compound	symmetry	theory	result
V2AlC MAX phase	-	DFT (r2SCAN)	V c-axis RMS displacement at 298 K 0.052 Å; root-mean-square displacement of vanadium perpendicular to the c axis at 298 K 0.053 Å; Al c-axis RMS displacement at 298 K 0.061 Å; root-mean-square displacement of aluminum perpendicular to the c axis at 298 K 0.075 Å; C c-axis RMS displacement at 298 K 0.063 Å; root-mean-square displacement of carbon perpendicular to the c axis at 298 K 0.057 Å
orthorhombic AgRhSnS4	Imma	DFT (r2SCAN)	rms displacement of Sn along the a axis at 298 K 0.093 Å; square root of the b-axis mean-square displacement of Sn at 298 K 0.083 Å; Sn c-axis RMS displacement at 298 K 0.081 Å; rms displacement of S along the a axis at 298 K 0.082 Å; square root of the b-axis mean-square displacement of S at 298 K 0.086 Å; S c-axis RMS displacement at 298 K 0.082 Å
orthorhombic YAsSe	Pnma	DFT (r2SCAN)	rms displacement of Y along the a axis at 298 K 0.084 Å; square root of the b-axis mean-square displacement of Y at 298 K 0.074 Å; Y c-axis RMS displacement at 298 K 0.076 Å; rms displacement of As along the a axis at 298 K 0.084 Å; square root of the b-axis mean-square displacement of As at 298 K 0.084 Å; As c-axis RMS displacement at 298 K 0.084 Å
triclinic Na2Cu2Si4O11	P-1	DFT (r2SCAN)	rms displacement of Si along the a axis at 298 K 0.071 Å; square root of the b-axis mean-square displacement of Si at 298 K 0.075 Å; Si c-axis RMS displacement at 298 K 0.086 Å; rms displacement of O along the a axis at 298 K 0.096 Å; square root of the b-axis mean-square displacement of O at 298 K 0.101 Å; O c-axis RMS displacement at 298 K 0.114 Å
MnVO3-I	-	r2SCAN+U	rms displacement of Mn along the a axis at 298 K 0.073 Å; square root of the b-axis mean-square displacement of Mn at 298 K 0.079 Å; Mn c-axis RMS displacement at 298 K 0.082 Å; rms displacement of V along the a axis at 298 K 0.063 Å; square root of the b-axis mean-square displacement of V at 298 K 0.062 Å; V c-axis RMS displacement at 298 K 0.065 Å
orthorhombic KCaBr3	Pnma	r2SCAN+rVV10	rms displacement of Br along the a axis at 298 K 0.163 Å; square root of the b-axis mean-square displacement of Br at 298 K 0.171 Å; Br c-axis RMS displacement at 298 K 0.174 Å
monoclinic CaScAlSiO6	P2_1/c	DFT (r2SCAN)	rms displacement of O along the a axis at 298 K 0.078 Å; square root of the b-axis mean-square displacement of O at 298 K 0.082 Å; O c-axis RMS displacement at 298 K 0.077 Å
double perovskite NaGdMgWO6	-	DFT (r2SCAN)	rms displacement of Na along the a axis at 298 K 0.109 Å; square root of the b-axis mean-square displacement of Na at 298 K 0.120 Å; Na c-axis RMS displacement at 298 K 0.118 Å; rms displacement of Gd along the a axis at 298 K 0.068 Å; square root of the b-axis mean-square displacement of Gd at 298 K 0.067 Å; Gd c-axis RMS displacement at 298 K 0.068 Å
tetragonal Ti2Pt2AlSb	I-42d	DFT (r2SCAN)	Ti c-axis RMS displacement at 298 K 0.065 Å; root-mean-square displacement of titanium perpendicular to the c axis at 298 K 0.066 Å; Pt c-axis RMS displacement at 298 K 0.064 Å; root-mean-square displacement of platinum perpendicular to the c axis at 298 K 0.064 Å; Al c-axis RMS displacement at 298 K 0.072 Å; root-mean-square displacement of aluminum perpendicular to the c axis at 298 K 0.074 Å
monoclinic MgZr4O9	C2/m	DFT (r2SCAN)	rms displacement of Mg along the a axis at 298 K 0.080 Å; square root of the b-axis mean-square displacement of Mg at 298 K 0.089 Å; Mg c-axis RMS displacement at 298 K 0.073 Å; rms displacement of Zr along the a axis at 298 K 0.062 Å; square root of the b-axis mean-square displacement of Zr at 298 K 0.057 Å; Zr c-axis RMS displacement at 298 K 0.058 Å
monoclinic K4P2S6·4H2O	P2_1/c	DFT (r2SCAN)	rms displacement of S along the a axis at 298 K 0.151 Å; square root of the b-axis mean-square displacement of S at 298 K 0.148 Å; S c-axis RMS displacement at 298 K 0.148 Å
hexagonal SrGaGe	P6_3/mmc	DFT (r2SCAN)	Sr c-axis RMS displacement at 298 K 0.098 Å; root-mean-square displacement of strontium perpendicular to the c axis at 298 K 0.099 Å; Ga c-axis RMS displacement at 298 K 0.146 Å; root-mean-square displacement of gallium perpendicular to the c axis at 298 K 0.087 Å; Ge c-axis RMS displacement at 298 K 0.118 Å; root-mean-square displacement of germanium perpendicular to the c axis at 298 K 0.084 Å
monoclinic LiBa3IrO6	C2/c	DFT (r2SCAN)	rms displacement of Ir along the a axis at 298 K 0.066 Å; square root of the b-axis mean-square displacement of Ir at 298 K 0.063 Å; Ir c-axis RMS displacement at 298 K 0.063 Å; rms displacement of O along the a axis at 298 K 0.097 Å; square root of the b-axis mean-square displacement of O at 298 K 0.095 Å; O c-axis RMS displacement at 298 K 0.095 Å
monoclinic FeAsO4	P2_1/c	r2SCAN+U	rms displacement of O along the a axis at 298 K 0.104 Å; square root of the b-axis mean-square displacement of O at 298 K 0.095 Å; O c-axis RMS displacement at 298 K 0.108 Å
orthorhombic Zn2SnO4	Cmmm	DFT (r2SCAN)	rms displacement of Zn along the a axis at 298 K 0.104 Å; square root of the b-axis mean-square displacement of Zn at 298 K 0.071 Å; Zn c-axis RMS displacement at 298 K 0.079 Å; rms displacement of Sn along the a axis at 298 K 0.070 Å; square root of the b-axis mean-square displacement of Sn at 298 K 0.060 Å; Sn c-axis RMS displacement at 298 K 0.058 Å
tetragonal Cs3FeBr5	I4/mcm	r2SCAN+U+rVV10	Cs c-axis RMS displacement at 298 K 0.183 Å; root-mean-square displacement of cesium perpendicular to the c axis at 298 K 0.170 Å; Fe c-axis RMS displacement at 298 K 0.137 Å; root-mean-square displacement of iron perpendicular to the c axis at 298 K 0.173 Å; Br c-axis RMS displacement at 298 K 0.185 Å; root-mean-square displacement of bromine perpendicular to the c axis at 298 K 0.188 Å
Fe2TeO6	P42/mnm	r2SCAN+U	Fe c-axis RMS displacement at 298 K 0.055 Å; root-mean-square displacement of iron perpendicular to the c axis at 298 K 0.066 Å; Te c-axis RMS displacement at 298 K 0.046 Å; root-mean-square displacement of tellurium perpendicular to the c axis at 298 K 0.051 Å; O c-axis RMS displacement at 298 K 0.064 Å; root-mean-square displacement of oxygen perpendicular to the c axis at 298 K 0.076 Å
orthorhombic Ag2GeS3	Cmc2_1	DFT (r2SCAN)	rms displacement of Ag along the a axis at 298 K 0.220 Å; square root of the b-axis mean-square displacement of Ag at 298 K 0.201 Å; Ag c-axis RMS displacement at 298 K 0.202 Å; rms displacement of Ge along the a axis at 298 K 0.113 Å; square root of the b-axis mean-square displacement of Ge at 298 K 0.110 Å; Ge c-axis RMS displacement at 298 K 0.110 Å
hexagonal close-packed Re	-	DFT (r2SCAN)	Re c-axis RMS displacement at 298 K 0.057 Å; root-mean-square displacement of rhenium perpendicular to the c axis at 298 K 0.051 Å
orthorhombic CoSn2O5	Cmcm	r2SCAN+U	rms displacement of Co along the a axis at 298 K 0.086 Å; square root of the b-axis mean-square displacement of Co at 298 K 0.069 Å; Co c-axis RMS displacement at 298 K 0.062 Å; rms displacement of Sn along the a axis at 298 K 0.060 Å; square root of the b-axis mean-square displacement of Sn at 298 K 0.061 Å; Sn c-axis RMS displacement at 298 K 0.060 Å